r²SCAN+rVV10 with HSE06 band edges gives a film of Fdd2 Ba3P4(010) on P6_3/mmc MoTe2(0001) a band offset VBM(film) − VBM(substrate) of 0.611 eV and a band offset CBM(film) − CBM(substrate) of 0.472 eV.
r²SCAN+rVV10 with HSE06 band edges predicts that F-43m SiGe(110) on P-62m NaO(10-10) has a band offset VBM(film) − VBM(substrate) of 2.41 eV and a band offset CBM(film) − CBM(substrate) of -0.56 eV.
r²SCAN+rVV10 with HSE06 band edges predicts that a film of R-3c Al2O3(01-12) on Pna2_1 LiB3O5(100) has a band offset VBM(film) − VBM(substrate) of 0.25 eV and a band offset CBM(film) − CBM(substrate) of 0.02 eV.
r²SCAN+rVV10 with HSE06 band edges gives a film of P4_2/mcm AgTaF6(001) on I23 Bi12GeO20(100) a band offset VBM(film) − VBM(substrate) of -1.01 eV and a band offset CBM(film) − CBM(substrate) of 0.821 eV.
r²SCAN+rVV10 with HSE06 band edges predicts that a film of P4/nmm SrHBr(001) on P-3m1 CaO2H2(0001) has a band offset VBM(film) − VBM(substrate) of -0.992 eV and a band offset CBM(film) − CBM(substrate) of -2.36 eV.
r²SCAN+rVV10 with HSE06 band edges predicts that a film of Pnnm FeAs2(010) on P4/nmm SrTiN2(001) has a band offset VBM(film) − VBM(substrate) of -0.54 eV and a band offset CBM(film) − CBM(substrate) of -1.13 eV.
r²SCAN+rVV10 with HSE06 band edges predicts that a film of I4_1/amd BaCu2O2(001) on R-3m NaInSe2(10-14) has a band offset VBM(film) − VBM(substrate) of 0.16 eV and a band offset CBM(film) − CBM(substrate) of 0.96 eV.
r²SCAN+rVV10 with HSE06 band edges predicts that a film of Fm-3m Li2S(111) on P2_1/m PbTi3O7(101) has a band offset VBM(film) − VBM(substrate) of 1.23 eV and a band offset CBM(film) − CBM(substrate) of 2.26 eV.
r²SCAN+rVV10 with HSE06 band edges predicts that Pbcm CaNb2O4(010) on R-3m LiCoO2(0001) has a band offset VBM(film) − VBM(substrate) of 2.93 eV and a band offset CBM(film) − CBM(substrate) of 0.77 eV.
r²SCAN+rVV10 with HSE06 band edges gives a film of P3_121 Te(10-10) on Fm-3m SrO(100) a band offset VBM(film) − VBM(substrate) of 1.39 eV and a band offset CBM(film) − CBM(substrate) of -2.97 eV.
r²SCAN+rVV10 predicts that I-42d CuGaS2(110) on F-43m CuCl(110) (remark: this method missed its lab check) has a band offset VBM(film) − VBM(substrate) of -0.41 eV and a band offset CBM(film) − CBM(substrate) of -0.02 eV.
r²SCAN+rVV10 with HSE06 band edges predicts that a film of P3_121 Se(10-10) on R-3m Ba3Nb2O8(0001) has a band offset VBM(film) − VBM(substrate) of 1.02 eV and a band offset CBM(film) − CBM(substrate) of -3.59 eV.
r²SCAN+rVV10 with HSE06 band edges gives a film of P6_3mc CuI(11-20) on Ia-3 Sc2O3(100) a band offset VBM(film) − VBM(substrate) of 2.14 eV and a band offset CBM(film) − CBM(substrate) of -0.95 eV.
r²SCAN+rVV10 with HSE06 band edges predicts that Fm-3m SrCl2(111) on P-3m1 HfS2(0001), fit 2 has a band offset VBM(film) − VBM(substrate) of -1.27 eV and a band offset CBM(film) − CBM(substrate) of 3.53 eV.
r²SCAN+rVV10 with HSE06 band edges predicts that a film of Fm-3m BaF2(111) on I4_1/a CaMoO4(112), fit 2 has a band offset VBM(film) − VBM(substrate) of -1.62 eV and a band offset CBM(film) − CBM(substrate) of 2.39 eV.
r²SCAN+rVV10 with HSE06 band edges gives a film of F-43m TiCoSb(110) on I-42d ZnSnP2(110) a band offset VBM(film) − VBM(substrate) of 0.52 eV and a band offset CBM(film) − CBM(substrate) of 0.21 eV.